Simulation summary

Task: estimate the r2SCAN result for orthorhombic ordered Ta1.5Nb0.5Rh2In (space group Amm2, No. 38).
Answer: unit cell volume (20 atoms) 338.1 Å³ and volume per atom 16.91 Å³

Task: estimate the r2SCAN result for tetragonal BaYBi (space group I4/mmm, No. 139).
Answer: unit cell volume (Z = 4) 455.0 Å³

Task: estimate the CHGNet 0.3.0 (machine-learned potential) result for rhombohedral Hf2CN (space group R-3m, No. 166).
Answer: unit cell volume (hexagonal axes, Z = 3) 145.3 Å³

Q: What does r2SCAN give for BaAu9Sb2 (space group R-3m)?
A: The unit cell volume (hexagonal axes) is 842.0 Å³ and the number of atoms in the cell is 36.